Simulation summary

r2SCAN with spin–orbit coupling predicts that Ca2Mn2C2N (C2/m) has an orbital moment μL of Mn for spins parallel to [−0.14 0 1] of -0.002 Bohr magnetons. r2SCAN with spin–orbit coupling predicts that V2CrMn (F-43m) has an orbital magnetic moment of chromium with spins along the a axis of -0.019 Bohr magnetons and an orbital magnetic moment of manganese with spins along the a axis of 0.003 Bohr magnetons. r2SCAN with spin–orbit coupling predicts that LaMgCo (Cmcm) has an orbital moment μL of Co for spins parallel to [1 −0.02 0] of 0.061 Bohr magnetons and an orbital moment per Co atom (M ∥ c) of 0.061 Bohr magnetons. r2SCAN with spin–orbit coupling predicts that NaMnCrCl6 (P-31c) has an orbital moment per Cr atom (M ∥ c) of -0.018 Bohr magnetons and an orbital moment μL of Cr with magnetisation parallel to [1 −1 0] of -0.018 Bohr magnetons. r2SCAN with spin–orbit coupling gives SrRhSbO6 (P312) an orbital moment per O atom (M ∥ c) of 0.004 Bohr magnetons and an orbital moment μL of Rh with magnetisation parallel to [1 −1 0] of 0.094 Bohr magnetons. r2SCAN with spin–orbit coupling gives YCr(PO4)2 (P-3m1) an orbital magnetic moment of chromium with spins along the a axis of -0.028 Bohr magnetons and an orbital moment μL of Cr for spins parallel to [0.50 1 −0.01] of -0.028 Bohr magnetons. r2SCAN with spin–orbit coupling gives VRu4Si3 (P4/mmm) an orbital moment per V atom (M ∥ c) of -0.007 Bohr magnetons and an orbital magnetic moment of vanadium with spins along the a axis of -0.016 Bohr magnetons. r2SCAN with spin–orbit coupling gives Rh2CoSb (I4/mmm) an orbital moment per Co atom (M ∥ c) of 0.096 Bohr magnetons, an orbital magnetic moment of rhodium with spins along the a axis of -0.001 Bohr magnetons and an orbital magnetic moment of cobalt with spins along the a axis of 0.070 Bohr magnetons. r2SCAN with spin–orbit coupling gives TiNbVMo (F-43m) an orbital moment μL of Nb with magnetisation parallel to [1 −1 1] of -0.006 Bohr magnetons, an orbital moment μL of V with magnetisation parallel to [1 −1 1] of -0.034 Bohr magnetons, an orbital moment μL of Nb with magnetisation parallel to [110] of -0.005 Bohr magnetons and an orbital moment μL of V with magnetisation parallel to [110] of -0.038 Bohr magnetons. r2SCAN with spin–orbit coupling gives Mn3CrO8 (R-3m) an orbital magnetic moment of chromium with spins along the a axis of -0.043 Bohr magnetons. r2SCAN with spin–orbit coupling gives Mg2Co3Sb (R-3m) an orbital moment per Co atom (M ∥ c) of 0.091 Bohr magnetons and an orbital magnetic moment of cobalt with spins along the a axis of 0.067 Bohr magnetons. r2SCAN with spin–orbit coupling predicts that CaCrNiP2 (I-4m2) has an orbital moment per Cr atom (M ∥ c) of -0.014 Bohr magnetons, an orbital moment per Ni atom (M ∥ c) of 0.027 Bohr magnetons and an orbital magnetic moment of nickel with spins along the a axis of 0.015 Bohr magnetons.